First-principles data

| Formula | Symmetry | Functional | Result |
|---|---|---|---|
| ZnSc<sub>2</sub>Ni | P4/mmm | GAM | unit cell volume 71.95 Å³; number of formula units Z 1 |
| TbRuGe | Pnma | DFT-PBE | unit cell volume 228.0 Å³; number of formula units Z 4 |
| Sc<sub>5</sub>HfN<sub>5</sub> | C2/m | DFT-r2SCAN | unit cell volume (22 atoms) 275.4 Å³; volume per atom 12.52 Å³ |
| Ba2LaNbO6 | R-3 | GAM | unit cell volume (hexagonal axes) 500.9 Å³; number of atoms in the cell 30 |
| NaLaZr<sub>2</sub>O<sub>6</sub> | Amm2 | r²SCAN+D3(BJ)-ATM | unit cell volume 279.3 Å³; number of atoms in the cell 20 |
| CsCNS | Pbcm | DFT-r2SCAN | unit cell volume 430.5 Å³; number of formula units Z 4 |
| PrScO3 | Pnma | r²SCAN+D3 | unit cell volume 260.6 Å³; number of atoms in the cell 20; volume per atom 13.03 Å³ |
| In4Al3NP6 | R3m | DFT-r2SCAN | unit cell volume (hexagonal axes) 922.5 Å³; number of atoms in the cell 42; volume per atom 21.96 Å³ |